First-principles data

With r²SCAN+D3(BJ)-ATM, we obtain for orthorhombic ordered ScAl0.5Ga0.5 (Amm2) a unit-cell volume of 156.7 Å³ and a number of atoms in the cell of 8.